Task: estimate the r²SCAN result for alpha-Zr2N2S (at 300 kelvin).
Answer: median heat-carrier speed in the most thermally conductive direction 2.5 km s⁻¹ and κ-weighted median phonon lifetime for transport along the most conductive direction 8.7 ps

Q: What does r²SCAN give for ordered Sc2Se0.5S2.5 (space group C2/m) (at 600 kelvin)?
A: The median heat-carrier speed in the most thermally conductive direction is 2.2 km s⁻¹ and the κ-weighted median phonon lifetime for transport along the most conductive direction is 3.5 ps.

Task: estimate the r²SCAN result for ilmenite NaSbO3 (space group R-3) (at 300 kelvin).
Answer: median heat-carrier speed in the most thermally conductive direction 2.9 km s⁻¹ and κ-weighted median phonon lifetime for transport along the most conductive direction 12 ps

Task: estimate the r²SCAN+U result for LiU3O8 (space group Amm2) (at 300 K).
Answer: median heat-carrier speed in the most thermally conductive direction 3.6 km s⁻¹ and κ-weighted median phonon lifetime for transport along the most conductive direction 7.3 ps

Task: estimate the r²SCAN result for SrSnTeO6 (space group P312) (at 600 kelvin).
Answer: median heat-carrier speed in the most thermally conductive direction 2.3 km s⁻¹ and κ-weighted median phonon lifetime for transport along the most conductive direction 6.4 ps

Q: What does r²SCAN+rVV10 give for GeSi2As3 (space group C2/m) (at 300 K)?
A: The median velocity of phonons carrying heat along the worst-conducting direction is 0.84 km s⁻¹ and the median lifetime of phonons carrying heat along the worst-conducting direction is 77 ps.

Task: estimate the r²SCAN+rVV10 result for YSbS3 (space group P2_1/m) (at 300 kelvin).
Answer: median velocity of phonons carrying heat along the worst-conducting direction 1.7 km s⁻¹ and median lifetime of phonons carrying heat along the worst-conducting direction 17 ps

Q: What does r²SCAN+rVV10 give for Bi2OS2 (space group C2/m) (at 300 kelvin)?
A: The median velocity of phonons carrying heat along the worst-conducting direction is 0.93 km s⁻¹ and the median lifetime of phonons carrying heat along the worst-conducting direction is 17 ps.

Task: estimate the r²SCAN+rVV10 result for UP2S7 (space group Fddd) (at 300 K).
Answer: median velocity of phonons carrying heat along the worst-conducting direction 1.1 km s⁻¹ and median lifetime of phonons carrying heat along the worst-conducting direction 22 ps

Q: What does r²SCAN+U give for BaCo(PO4)2 (space group R-3) (at 600 K)?
A: The median velocity of phonons carrying heat along the worst-conducting direction is 2.2 km s⁻¹ and the median lifetime of phonons carrying heat along the worst-conducting direction is 7.6 ps.

Q: What does r²SCAN give for SrBiSbO6 (space group P-31c) (at 600 kelvin)?
A: The median heat-carrier speed in the most thermally conductive direction is 2.1 km s⁻¹ and the κ-weighted median phonon lifetime for transport along the most conductive direction is 7.1 ps.

Q: What does r²SCAN+rVV10 give for InSe (space group C2/m) (at 300 kelvin)?
A: The median heat-carrier speed in the most thermally conductive direction is 1.5 km s⁻¹ and the κ-weighted median phonon lifetime for transport along the most conductive direction is 23 ps.

Q: What does r²SCAN give for BaSr2In6O12 (space group P-6) (at 300 kelvin)?
A: The median heat-carrier speed in the most thermally conductive direction is 2.1 km s⁻¹ and the κ-weighted median phonon lifetime for transport along the most conductive direction is 4.8 ps.

Task: estimate the r²SCAN+rVV10 result for ordered In0.25Al0.75Te (space group P6_3mc) (at 300 kelvin).
Answer: median heat-carrier speed in the most thermally conductive direction 1.4 km s⁻¹ and κ-weighted median phonon lifetime for transport along the most conductive direction 34 ps

Q: What does r²SCAN give for HgGa4P4Se (space group R3m) (at 300 kelvin)?
A: The median velocity of phonons carrying heat along the worst-conducting direction is 1.7 km s⁻¹ and the median lifetime of phonons carrying heat along the worst-conducting direction is 10 ps.

Task: estimate the r²SCAN+rVV10 result for ordered PtSe0.5S1.5 (space group C2/m) (at 600 kelvin).
Answer: median heat-carrier speed in the most thermally conductive direction 2.4 km s⁻¹ and κ-weighted median phonon lifetime for transport along the most conductive direction 28 ps

Task: estimate the r²SCAN result for InSbO4 (space group Cmmm) (at 600 kelvin).
Answer: median velocity of phonons carrying heat along the worst-conducting direction 2.6 km s⁻¹ and median lifetime of phonons carrying heat along the worst-conducting direction 5.2 ps

Task: estimate the r²SCAN+rVV10 result for As2Te5 (space group C2/m) (at 300 kelvin).
Answer: median velocity of phonons carrying heat along the worst-conducting direction 0.71 km s⁻¹ and median lifetime of phonons carrying heat along the worst-conducting direction 8.8 ps

Q: What does r²SCAN give for AuGeAs (space group C2) (at 300 kelvin)?
A: The median heat-carrier speed in the most thermally conductive direction is 1.5 km s⁻¹ and the κ-weighted median phonon lifetime for transport along the most conductive direction is 69 ps.

Q: What does r²SCAN give for LiInF4 (space group Pbcn) (at 300 kelvin)?
A: The median velocity of phonons carrying heat along the worst-conducting direction is 1.7 km s⁻¹ and the median lifetime of phonons carrying heat along the worst-conducting direction is 8.5 ps.

Task: estimate the r²SCAN+U result for InCrVF6 (space group P312) (at 300 K).
Answer: median velocity of phonons carrying heat along the worst-conducting direction 1.1 km s⁻¹ and median lifetime of phonons carrying heat along the worst-conducting direction 3.7 ps

Q: What does r²SCAN+rVV10 give for BiAsSe (space group Pnma) (at 600 K)?
A: The median velocity of phonons carrying heat along the worst-conducting direction is 1.0 km s⁻¹ and the median lifetime of phonons carrying heat along the worst-conducting direction is 16 ps.

Task: estimate the r²SCAN+rVV10 result for Tl3Sc3PaS8 (space group R-3m) (at 300 kelvin).
Answer: median velocity of phonons carrying heat along the worst-conducting direction 1.0 km s⁻¹ and median lifetime of phonons carrying heat along the worst-conducting direction 11 ps

Task: estimate the r²SCAN+rVV10 result for SrSn4Se8 (space group R-3m) (at 300 kelvin).
Answer: median heat-carrier speed in the most thermally conductive direction 1.2 km s⁻¹ and κ-weighted median phonon lifetime for transport along the most conductive direction 7.8 ps

Task: estimate the r²SCAN result for BaCu3O4 (space group Cmmm) (at 300 kelvin).
Answer: median heat-carrier speed in the most thermally conductive direction 2.5 km s⁻¹ and κ-weighted median phonon lifetime for transport along the most conductive direction 2.3 ps

Q: What does r²SCAN give for PdNb2O6 (space group C2/c) (at 300 kelvin)?
A: The median heat-carrier speed in the most thermally conductive direction is 2.6 km s⁻¹ and the κ-weighted median phonon lifetime for transport along the most conductive direction is 8.1 ps.

Task: estimate the r²SCAN result for Rb2MoO3(SeO3) (space group Pnma) (at 300 K).
Answer: median velocity of phonons carrying heat along the worst-conducting direction 1.5 km s⁻¹

Task: estimate the r²SCAN+rVV10 result for K2MgZr2Se6 (space group C2/m) (at 300 K).
Answer: median heat-carrier speed in the most thermally conductive direction 1.8 km s⁻¹ and κ-weighted median phonon lifetime for transport along the most conductive direction 6.4 ps

Q: What does r²SCAN+U give for stibivanite (VSb2O5) (space group C2/c) (at 600 K)?
A: The median heat-carrier speed in the most thermally conductive direction is 1.9 km s⁻¹ and the κ-weighted median phonon lifetime for transport along the most conductive direction is 2.1 ps.

Task: estimate the r²SCAN+rVV10 result for Hg2As3Br (space group C2/c) (at 300 kelvin).
Answer: median velocity of phonons carrying heat along the worst-conducting direction 0.93 km s⁻¹ and median lifetime of phonons carrying heat along the worst-conducting direction 18 ps

Q: What does r²SCAN give for ZnWN2 (space group P6_3mc) (at 600 kelvin)?
A: The median velocity of phonons carrying heat along the worst-conducting direction is 2.7 km s⁻¹ and the median lifetime of phonons carrying heat along the worst-conducting direction is 8.1 ps.

Q: What does r²SCAN+rVV10 give for Hg2GeO4 (space group Fddd) (at 300 kelvin)?
A: The median velocity of phonons carrying heat along the worst-conducting direction is 1.0 km s⁻¹ and the median lifetime of phonons carrying heat along the worst-conducting direction is 15 ps.